First-principles data

alpha-Sr3(PO4)2 (R-3m) by r²SCAN+rVV10 → unit cell volume (hexagonal axes, Z = 3) 491.8 Å³
NbCu₄ (#87) by PET-OMat-S (machine-learned potential) → unit cell volume (10 atoms) 132.1 Å³
Sn5Pb4Si3 (P3m1) by PET-MAD-S 1.6 (machine-learned potential) → conventional cell volume 399.7 Å³, number of formula units Z 1, volume per atom 33.31 Å³
InGa₃Al₂P₆ (#146) by GGA-PBEsol → unit cell volume (hexagonal axes) 756.6 Å³, number of formula units Z 3
In₂NSb (#160) by r²SCAN+SOC → unit-cell volume (hexagonal axes, 12 atoms) 289.4 Å³
β-antimony tetroxide (#15) by r²SCAN+rVV10 → unit cell volume 303.8 Å³, number of atoms in the cell 24
Y₃ZnGe₂ (#62) by r²SCAN → unit cell volume (24 atoms) 556.8 Å³
Fe8Mn3Pt2Ni3 (Amm2) by SevenNet-0 (machine-learned potential) (remark: doubtful: it relaxed to a cell whose proportions differ from the given one's by over 8%) → volume of the conventional unit cell (32 atoms) 376.6 Å³
VMo₂Ge (#131) by r²SCAN → unit cell volume (8 atoms) 115.8 Å³
LaMgBiSb (P4/nmm) by GGA-PBE → volume of the unit cell (8 atoms) 234.3 Å³, volume per atom 29.28 Å³
HgCdTe₂ (#60) by r²SCAN+rVV10 → cell volume 529.8 Å³, number of formula units Z 4
Co₅In (#189) by GGA-PBEsol → unit cell volume (Z = 1) 71.19 Å³, volume per atom 11.87 Å³
GeZnO₂ (#115) by SevenNet-l3i5 (machine-learned potential) → unit cell volume 60.18 Å³, number of formula units Z 1, volume per atom 15.04 Å³
rubidium metaphosphate (#62) by HSE → cell volume 365.6 Å³, number of formula units Z 4, volume per atom 18.28 Å³
Rb₂GeO₃ (#36) by r²SCAN+U → unit cell volume (Z = 4) 483.1 Å³
BaMg₂Au₂ (#139) by r²SCAN → unit cell volume (Z = 2) 252.4 Å³
LaRuZn (#189) by GGA-PBEsol → cell volume (9 atoms) 174.2 Å³, volume per atom 19.36 Å³
Au₂GeSe₃ (#9) by PET-MAD-S 1.6 (machine-learned potential) → conventional cell volume (24 atoms) 601.3 Å³
Mo2VSe6 (C2/m) by rev-vdW-DF2 → volume of the conventional unit cell 373.4 Å³, number of atoms in the cell 18, volume per atom 20.74 Å³
Nb₄Mn₆SiGe (#164) by r²SCAN → unit cell volume 165.1 Å³, number of formula units Z 1
PtC₄N₂H₁₆Cl₆ (#71) by r²SCAN+rVV10 → unit cell volume (Z = 2) 763.9 Å³
Mg₅Ag₃ (#65) by HSE → conventional cell volume 307.5 Å³, number of atoms in the cell 16
InBiTe₂ (#166) by r²SCAN → volume of the unit cell (hexagonal axes) 404.7 Å³, number of formula units Z 3
Nb3Bi (Pm-3n) by r²SCAN → conventional cell volume 153.5 Å³, number of formula units Z 2, volume per atom 19.19 Å³